Simulation summary

Within r²SCAN+rVV10, trigonal AlSiSe3 (P-31m, No. 162) is found to have a calculated band gap of 2.11 eV.
monoclinic CdZnBe2Si4P8 (C2, No. 5) was studied in MVS (remark: doubtful: so small a gap may close between the k-points), where its calculated band gap equals 0.04 eV.
Within optB88-vdW, MgSc2In (Cmcm) is found to have a calculated band gap of 0.00 eV.
orthorhombic CrZrB4 (Pbam, No. 55) was studied in r²SCAN, where its calculated band gap equals 0.00 eV.